Computed values

At the HSE06 level, Fr3RbTe2 in P-4m2 shows a calculated band gap of 2.12 eV.

At the r2SCAN+rVV10 level, NaCl-type dysprosium bismuthide shows a plasma frequency of 2.42 eV, a rms Fermi velocity of 7.68 ×10⁵ m/s and a resistivity times mean free path of 66.0 ×10⁻¹⁶ Ω m².

At the r2SCAN level, La3SbN2 in Pmmn (at 300 K) shows a lattice thermal conductivity (a) of 3.7 W/(m K), a lattice thermal conductivity (b) of 3.1 W/(m K) and a lattice thermal conductivity (c) of 3.0 W/(m K).

According to r2SCAN, Sc6TeSe3S2 in C2/m has a plasma frequency of 3.02 eV, a rms Fermi velocity of 3.48 ×10⁵ m/s, a resistivity times mean free path of 20.8 ×10⁻¹⁶ Ω m², a lowest plasma frequency of 2.32 eV, a highest plasma frequency of 3.64 eV and a resistivity times mean free path along best axis of 15.4 ×10⁻¹⁶ Ω m².

At the r2SCAN+rVV10 level, NiSe6I2 in P-1 (remark: doubtful) shows a hole mass (harmonic mean over directions) of 1.214 m_e.

According to r2SCAN, the (100) surface of Ta2B in I4/mcm (ending in half a plane of B over Ta) has an outer atoms move out from slab middle (B) of -0.36 Å.

According to r2SCAN, LaSbO4 (lanthanum orthoantimonate) in P21/c (at 300 K) has a frequency below which heat is carried in 100 nm grains (50%) of 66 cm-1 and a frequency below which heat is carried in 100 nm grains (90%) of 303 cm-1.

According to HSE06, LiTlO2 in I41/amd has an electronic permittivity of 5.30, a refractive index of 2.30, a birefringence of 0.097, a reflectance below the gap of 0.155 and an electronic polarisability of 6.72 Å³ per formula unit.

According to r2SCAN, LaMg8Pd4 in I4/mmm has an interband ε2 (3 eV) of 7.7 and an interband ε2 (5 eV) of 4.6.

At the PBEsol level, an Ag2CdSiS4(100) slab in I-42m (8.3 Å film) shows a surface energy of 0.76 J/m².

At the PBEsol level, Cu2CdSnS2Se2 in Pc shows a calculated band gap of 0.00 eV.

At the r2SCAN with HSE06 band edges level, Au on CdZnTe2(001) (remark: this method failed a lab check: a barrier's change between two contacts on one III–V crystal; this method failed a lab check: a barrier's change between two nitrides or other such compounds on Si or Ge) shows an electron barrier of 0.68 eV and a hole barrier of 0.80 eV.

According to r2SCAN, Ca2NiIrSn4 in Amm2 has a permittivity at 633 nm (ε1) of 1.1 and a permittivity at 633 nm (ε2) of 16.

According to r2SCAN+rVV10, Th(C2O4)2·4H2O in C2/c has a shear modulus of 13.4 GPa, a Young's modulus of 35.7 GPa, a Poisson ratio of 0.33, a density of 3.17 g/cm³, a hydrostatic bulk modulus of 31.5 GPa and a universal anisotropy index of 5.5.

According to HSE06, SrLuAgS3 in C2/m has a calculated band gap of 1.82 eV.

At the HSE06 level, KMgAsO4 in Pc shows a calculated least direct gap of 5.66 eV.

At the r2SCAN level, La2Cu4GaSn3 in P-4m2 shows a states at the Fermi level of 0.38 per eV per atom.

According to HSE06, Co2AlGe2 in P-3m1 (+1% biaxial strain in the (0001) plane) has a density of states within about 0.2 eV of the Fermi level of 0.262 states/eV per atom, an energy relative to the unstrained cell of 1.737 meV/atom and a mean in-plane stress, positive in tension of 2.171 GPa.

According to r2SCAN+rVV10, amorphous Ga30As21Se49 (remark: a learned potential made the glass) has a density of 4.73 g/cm³.

At the r2SCAN level, Cs2TlSn2Br7 in I4/mmm shows a r2SCAN gap without the coupling of 1.17 eV.

At the r2SCAN level, CoRuIr in Imm2 shows a unscreened plasma energy of free electrons of 6.90 eV, a least unscreened plasma energy over polarisations of 6.55 eV, a plasmonic quality −ε1/ε2 at 633 nm of 0.35, a sunlight absorbed by an opaque piece of 26 %, a daylight through a 10 nm film of 8 % and a width of hyperbolic range of 0.00 eV.

At the r2SCAN level, ScPuO4 in R-3m shows a site moments (Pu) of 2.81 μB.

At the HSE06 level, a sheet of Ge3S2I2 in C2/m (1 layer) (remark: doubtful) shows a hole mass (harmonic mean over directions) of 0.134 m_e.

According to r2SCAN, Ca2Ga2Ge in C2/m has a unscreened plasma energy of free electrons of 2.11 eV, a least unscreened plasma energy over polarisations of 1.57 eV, a lowest plasmon of 13.15 eV, a sunlight absorbed by an opaque piece of 45 %, a daylight through a 10 nm film of 19 % and a width of hyperbolic range of 0.00 eV.